Simulation summary

isotropic Eliashberg theory in r2SCAN predicts that cubic PdAsSe [P213] has a superconducting temperature by isotropic Eliashberg theory in r2SCAN, with any correction for spin-orbit coupling of 1.4 K.

optB86b-vdW predicts that Sc2SiO5 [Cmc21] (remark: doubtful: it includes the strain energy of another functional's geometry) has a formation energy of -3.4 eV per atom.

r²SCAN gives monoclinic La6N5 [C2/m] (remark: metallic, and in good metals electrons carry most of the heat) a bulk over shear modulus of 1.71, a longitudinal sound speed of 4.93 km/s, a transverse sound speed of 2.83 km/s, a mean sound speed of 3.14 km/s, a Debye temperature of 343 K and a minimum lattice thermal conductivity of 0.79 W/(m K).

r²SCAN gives orthorhombic Y3MgRh2 [Ibam] a field gradient Vzz (Mg) of -3.26 ×10²¹ V/m², a field gradient's asymmetry (Mg) of 0.14, a quadrupole coupling size (Mg) of 15.7 MHz, a highest NQR line (Mg) of 4.68 MHz, a field gradient Vzz (Rh) of -8.39 ×10²¹ V/m² and a field gradient's asymmetry (Rh) of 0.45.